Simulation summary

We ran DFT (r2SCAN) on BeP2Zr (I-42d, tetragonal) and found that its total spin moment per formula unit is 0.00 μB.